{"formula": "Ca2MgSn3Te6", "sg": "C2/m, monoclinic", "xc": "r2SCAN+rVV10", "quadrupole coupling size (Mg) [MHz]": 2.77, "highest NQR line (Mg) [MHz]": 0.828}
{"formula": "chalcopyrite lithium indium telluride", "case": "valence-band holes", "xc": "HSE06 + SOC", "highest power factor over relaxation time (300 K) [×10¹⁰ W/(m K² s)]": 6.5, "highest power factor over relaxation time (600 K) [×10¹⁰ W/(m K² s)]": 19, "highest power factor over relaxation time (900 K) [×10¹⁰ W/(m K² s)]": 35}
{"formula": "Rb3RhH6", "sg": "Fm-3m, cubic", "case": "[110] axis strained uniaxially by -2.4%", "xc": "HSE06+BSE", "refractive index at 589 nm with excitons": 2.001}
{"formula": "Cu3MgFe2O8", "sg": "R-3m, rhombohedral", "case": "temp. 600 K", "xc": "r2SCAN+U", "remark": "metallic, and in good metals electrons carry most of the heat; the lattice part leaves out scattering by electrons, so may be too high", "lattice thermal conductivity within one 100 nm grain (a) [W/(m K)]": 3.9, "lattice thermal conductivity within one 100 nm grain (b) [W/(m K)]": 3.9, "lattice thermal conductivity within one 100 nm grain (c) [W/(m K)]": 4.3}
{"formula": "Cs3CeEr3Se8", "sg": "R-3m", "xc": "HSE", "remark": "4f levels left out", "calculated band gap [eV]": 1.92}
{"formula": "Cs2HgPdCl6", "sg": "I4/mmm, tetragonal", "xc": "r2SCAN and r2SCAN+rVV10", "static permittivity": 8.5}
{"formula": "Ba2EuB6O12", "sg": "R-3, rhombohedral", "xc": "r²SCAN", "field gradient Vzz (Ba) [×10²¹ V/m²]": 10.4, "field gradient's asymmetry (Ba)": 0.00, "quadrupole coupling size (Ba) [MHz]": 59.2, "highest NQR line (Ba) [MHz]": 29.6, "field gradient Vzz (Eu) [×10²¹ V/m²]": -17.8, "field gradient's asymmetry (Eu)": 0.00}
{"formula": "LaScGa2", "sg": "P4/mmm, tetragonal", "xc": "r2SCAN+SOC", "energy of formation [eV per atom]": -0.65}
{"formula": "U3Ir3Sb4", "sg": "I-43d, cubic", "xc": "r²SCAN", "net spin moment (with spin-orbit coupling) [μB per formula unit]": 1.44}
{"formula": "Y4C5", "sg": "Pbam, orthorhombic", "case": "dilute solid solution of silicon", "xc": "r²SCAN", "remark": "it replaces C", "heat of solution at saturation [eV]": 1.65, "change of volume [Å³ per solute atom]": 11.9}
{"formula": "YGeF7", "sg": "P21, monoclinic", "case": "temp. 300 K", "xc": "r²SCAN", "lattice thermal conductivity (a) [W/(m K)]": 1.4, "lattice thermal conductivity (b) [W/(m K)]": 2.2, "lattice thermal conductivity (c) [W/(m K)]": 1.3}
{"formula": "LuPtAl", "sg": "Pnma, orthorhombic", "case": "(001) surface plane, 11.5 Å slab", "xc": "HSE", "density of states within about 0.2 eV of the Fermi level [states/eV per atom]": 0.493}
{"formula": "Rb2SrCd2S4", "sg": "C2/m", "case": "+2% biaxial strain in the (001) plane, other dimensions held", "xc": "GGA-PBEsol", "remark": "without LO-TO splitting", "top optical phonon [cm⁻¹]": 285}
{"formula": "InGa3O6", "sg": "P-1, triclinic", "case": "O vacancy defect (Vac_O), 2i site, fractional coordinates 0.24, 0.32, 0.4, growth regime where this defect forms most readily", "xc": "r2SCAN with HSE06 band edges", "remark": "further charges may be stable", "formation energy with Fermi level in mid gap [eV]": -0.13}
{"formula": "SrLuCuS3", "sg": "Cmcm, orthorhombic", "case": "Lu-on-Sr antisite (Lu_Sr), Δμ at the growth limit of lowest defect ΔHf", "xc": "r2SCAN with HSE06 band edges", "formation energy with Fermi level in mid gap [eV]": 0.94}
{"formula": "Ba2LaTaO6", "sg": "P21/c", "case": "O vacancy, site 4e at 0.2 0.0 0.27", "xc": "DD-RSH-CAM", "remark": "further charges may be stable", "transition level above valence band (+2/+1) [eV]": 4.34, "transition level below conduction band (+2/+1) [eV]": 1.97, "transition level above valence band (+1/0) [eV]": 5.22, "transition level below conduction band (+1/0) [eV]": 1.10}
{"formula": "Mg2NbO3", "sg": "P-3m1, trigonal", "xc": "r²SCAN", "density of states within about 0.2 eV of the Fermi level [states/eV per atom]": 0.159}
{"formula": "Ba5SrO2Se4", "sg": "C2/m, monoclinic", "xc": "HSE", "lowest optical phonon at the zone centre (negative if imaginary) [cm⁻¹]": 37.51}
{"formula": "half-Heusler DyNiSb", "xc": "BEEF-vdW", "remark": "4f levels left out", "calculated least direct gap [eV]": 1.13}
{"formula": "BaPbMnSe3", "sg": "Cmcm, orthorhombic", "xc": "r2SCAN+rVV10", "electron density of states mass [m_e]": 2.2, "effective density of conduction states at 300 K [per cm³]": 8.4e+19, "distance to the next conduction band of its spin [eV]": 0.01, "hole mass [m_e]": 0.68, "hole density of states mass [m_e]": 1.1, "effective density of valence states at 300 K [per cm³]": 3e+19}
{"formula": "Ti6CCl12", "sg": "P1", "xc": "r2SCAN+U", "mean Bader charge (Ti) [e]": 1.73, "mean Bader charge (C) [e]": -2.15, "mean Bader charge (Cl) [e]": -0.69}
{"formula": "Y4Si5Ge", "sg": "C2/m, monoclinic", "case": "[001] axis strained uniaxially by -1%", "xc": "r²SCAN", "longest distance from Si to its first shell of neighbours [Å]": 3.012, "mean transverse strain [%]": 0.186}
{"formula": "Y3Si5/Si(110)", "xc": "r2SCAN with HSE06 band edges", "remark": "this method failed its lab check", "electron barrier [eV]": 0.42, "hole barrier [eV]": 0.70}
{"formula": "InGa3P4", "sg": "P3m1, trigonal", "xc": "r²SCAN", "lowest optical phonon at the zone centre (negative if imaginary) [cm⁻¹]": 54.14}
{"formula": "TlPd3O4", "sg": "Fm-3m, cubic", "xc": "HSE", "calculated band gap [eV]": 2.64}
{"formula": "CdZn3Te4", "sg": "P-43m", "xc": "r2SCAN+rVV10", "mean Bader charge (Cd) [e]": 0.57, "mean Bader charge (Zn) [e]": 0.61, "mean Bader charge (Te) [e]": -0.60}
{"formula": "Ba3Pd2Au4", "sg": "C2/m", "xc": "r²SCAN", "remark": "metallic, and in good metals electrons carry most of the heat", "bulk over shear modulus": 2.95, "longitudinal sound speed [km/s]": 2.88, "transverse sound speed [km/s]": 1.39, "mean sound speed [km/s]": 1.57, "Debye temperature [K]": 154, "minimum lattice thermal conductivity [W/(m K)]": 0.34}
{"formula": "TlAgSeS", "sg": "I212121", "xc": "r2SCAN+rVV10", "states at Fermi level with spin-orbit coupling [per eV per atom]": 0.006}
{"formula": "Ti2InC", "sg": "P63/mmc", "case": "holes", "xc": "r2SCAN + SOC", "remark": "The undoped crystal's own electrons and holes change the coefficient by 10 μV/K or more up to 10²¹ per cm³ at 300 K, up to 10²¹ at 600 K and up to 10²¹ at 900 K, and the second set's often at heavier doping and lower temperature too. Those values hang on the overlap, and on giving electrons and holes the same relaxation time. r2SCAN can close a real gap. HSE06 gives these bands no gap", "Seebeck coefficient at 300 K (doping 1e+18 per cm³) [μV/K]": 7, "Seebeck coefficient at 300 K (doping 1e+19 per cm³) [μV/K]": 7, "Seebeck coefficient at 300 K (doping 1e+20 per cm³) [μV/K]": 7, "Seebeck coefficient at 300 K (doping 1e+21 per cm³) [μV/K]": 7}
{"formula": "chromium germanium carbide MAX phase", "sg": "P63/mmc, hexagonal", "xc": "revPBE", "spin moment of Cr [μB]": 0.89}
{"formula": "Zr2GaSi3", "sg": "Pmma", "case": "(001) surface", "xc": "r²SCAN", "surface energy [J/m²]": 1.66}
{"formula": "Pd8Ga2As", "sg": "C2/m, monoclinic", "xc": "r²SCAN", "unscreened plasma energy of free electrons [eV]": 3.66, "least unscreened plasma energy over polarisations [eV]": 3.04, "plasmonic quality −ε1/ε2 at 633 nm": 0.14, "sunlight absorbed by an opaque piece [%]": 40, "daylight through a 10 nm film [%]": 27, "width of hyperbolic range [eV]": 0.00}